Simulation summary

AlAs(001) contacted by TiGe2; r2SCAN with HSE06 band edges (remark: this method failed a lab check: a barrier's change between two contacts on one III–V crystal; this method failed a lab check: a barrier's change between two nitrides or other such compounds on Si or Ge); n-SBH: 0.86 eV; p-SBH: 1.13 eV
NiZr3Sb7 [Pnma]; DFT (r2SCAN); DOS at the Fermi level: 0.27 per eV per atom
Ba3V4O13 [C2/c]; DFT (r2SCAN); Bader volume averaged over Ba sites: 24.7 Å3; Bader volume averaged over V sites: 7.8 Å3; Bader volume averaged over O sites: 17.8 Å3
NpEuBa2O6 [P-1]; r2SCAN+U (remark: One structure of this formula that might lie lower, Ba2EuNpO6 (structure by analogy, space group P2_1/c, with 20 atoms in its primitive cell), went uncalculated, so the energy above the hull may be too low); hull distance: 0.0 meV/atom
Nb3Si(PO4)6 [R3]; DFT (r2SCAN); ab-plane effective electron mass: 4.4 m0; electron effective mass along the c axis: 2.8 m0
Ni2PdAs [Cmcm]; DFT (r2SCAN); unscreened plasma energy of the conduction electrons: 4.32 eV; lowest principal unscreened plasma frequency: 3.64 eV; lowest plasmon energy ħω_pl: 19.07 eV; plasmonic FOM (−Re ε/Im ε) at 633 nm: 0.24; solar energy absorption of an opaque layer: 41 %; visible light transmission (VLT) through a 10 nm film: 30 %
Al2KBr8 [P-1]; hybrid DFT (HSE06); size of the largest magnetic moment inside any bromine atomic sphere: 0.32 μ_B
orthorhombic CdCu2GeSe4, Sb_Ge defect; r2SCAN with HSE06 band edges; no. of unpaired electrons for defect charge +1: 0.00; no. of unpaired electrons for defect charge 0: 1